First-principles data

r²SCAN+rVV10 predicts that a cubic NbN(100)/tetragonal BaTiO$_{3}$(100) junction has a d$_{min}$ (film–substrate) of 2.06 Å and a dipole-induced potential shift at the interface of -1.21 eV.
r²SCAN+rVV10 predicts that a cubic HoMg(100)/cubic Ag$_{3}$PO$_{4}$(100) junction has a d$_{min}$ (film–substrate) of 1.89 Å and a dipole-induced potential shift at the interface of -1.37 eV.
r²SCAN+rVV10 predicts that a rhombohedral Cs$_{2}$O(0001)/cubic Si(111) junction has a d$_{min}$ (film–substrate) of 3.69 Å.
r²SCAN+rVV10 predicts that a TaN(10$\bar{1}$0) [P$\bar{6}$m2]/cubic Cs$_{2}$TeCl$_{6}$(100) junction has a d$_{min}$ (film–substrate) of 3.13 Å and a dipole-induced potential shift at the interface of 0.41 eV.
r²SCAN+rVV10 gives a cubic SrHg(111)/orthorhombic AlInN$_{2}$(010) [wurtzite (10-10)] junction a d$_{min}$ (film–substrate) of 2.42 Å and a dipole-induced potential shift at the interface of -1.38 eV.
r²SCAN+rVV10 predicts that a cubic NiAl(110)/tetragonal ZnGeAs$_{2}$(110) junction has a d$_{min}$ (film–substrate) of 2.41 Å and a dipole-induced potential shift at the interface of 0.38 eV.
r²SCAN+rVV10 gives Pm-3m BaMoO3(110) on Fm-3m Li3Sb(110) a d$_{min}$ (film–substrate) of 1.82 Å and a dipole-induced potential shift at the interface of -0.631 eV.
r²SCAN+rVV10 predicts that a hexagonal Zr$_{2}$InN(0001)/orthorhombic LaYO$_{3}$(100) junction has a d$_{min}$ (film–substrate) of 2.11 Å and a dipole-induced potential shift at the interface of 2.66 eV.
r²SCAN+rVV10 gives a hexagonal NbN(10$\bar{1}$0)/orthorhombic Sr$_{2}$Ta$_{2}$O$_{7}$(010) junction a d$_{min}$ (film–substrate) of 2.49 Å and a dipole-induced potential shift at the interface of 1.09 eV.
r²SCAN+rVV10 predicts that I4/mmm Ba4Sb2O(001) on R-3c NdAlO3(01-12) has a d$_{min}$ (film–substrate) of 2.38 Å.
r²SCAN+rVV10 gives a hexagonal NiSb(0001)/rhombohedral Al$_{6}$Ge$_{5}$(11$\bar{2}$0) junction a d$_{min}$ (film–substrate) of 2.28 Å and a dipole-induced potential shift at the interface of -0.25 eV.
r²SCAN+rVV10 gives a tetragonal Pt$_{3}$Ge(112)/tetragonal Ga$_{2}$AsP(100) [zincblende (110)] junction a d$_{min}$ (film–substrate) of 2.27 Å and a dipole-induced potential shift at the interface of 0.0534 eV.